DFT results

Calculations on Ag2OsBr6 (space group R-3) with hybrid DFT (HSE06) yield a calculated layer band gap of 1.34 eV. With hybrid DFT (HSE06), we obtain for GaSeBr (space group Pmn2₁, no. 31) a calculated layer band gap of 3.52 eV. Calculations on GeSeS (space group P2₁/c, no. 14) with hybrid DFT (HSE06) yield a calculated layer band gap of 3.24 eV. With hybrid DFT (HSE06), we obtain for VHSe2 (space group R3m) a calculated layer band gap of 2.26 eV. Calculations on Co₂PdTe₆ (space group P3̄1m, no. 162) with r2SCAN+rVV10 yield a calculated layer band gap of 0.00 eV. With hybrid DFT (HSE06), we obtain for CrSbO₂F₆ (space group P1̄, no. 2) a calculated layer band gap of 2.85 eV. With hybrid DFT (HSE06), we obtain for NaSCN·2H₂O (space group P1̄, no. 2) a calculated layer band gap of 5.21 eV. Calculations on Sb₂Te₂S (space group R3̄m, no. 166) with hybrid DFT (HSE06) yield a calculated layer band gap of 1.15 eV. With r2SCAN+rVV10, we obtain for TlReOBr₄ (space group C2/m, no. 12) a calculated layer band gap of 0.00 eV. With hybrid DFT (HSE06), we obtain for CaSbS2F (space group P4/nmm) a calculated layer band gap of 0.41 eV. Calculations on OsBr₂Cl₆ (space group P2₁/c, no. 14) with hybrid DFT (HSE06) yield a calculated layer band gap of 1.58 eV. With hybrid DFT (HSE06), we obtain for C₂₂H₂₂CoN₄O₆ (space group P1̄, no. 2) a calculated layer band gap of 3.06 eV. Calculations on CaGe₃Br₈ (space group R3̄m, no. 166) with hybrid DFT (HSE06) yield a calculated layer band gap of 3.39 eV. With hybrid DFT (HSE06), we obtain for CdTc₂O₈ (space group P3̄m1, no. 164) a calculated layer band gap of 5.12 eV. Calculations on Li₂PaBr₆ (space group P3̄1m, no. 162) with hybrid DFT (HSE06) yield a calculated layer band gap of 3.36 eV.